AM05 gives bcc V a unit cell volume (2 atoms) of 25.94 Å³.
mBEEF gives CsKLi$_2$Se$_2$ (P4mm) a cell volume V (6 atoms) of 165.8 Å³.
r2SCAN+rVV10 predicts that (N2H5)2(C6O4Cl2) (P21/c) has a volume of the unit cell (52 atoms) of 475.3 Å³.
MACE-MPA-0+D3(BJ) (machine-learned potential) predicts that MgGeO$_2$ (I4mm) has a unit cell volume of 125.3 Å³ and a number of formula units Z of 2.